Formula; Theory; Volume of the unit cell (Z = 1) [Å³]
cubic perovskite strontium metasilicate; BEEF-vdW; 50.69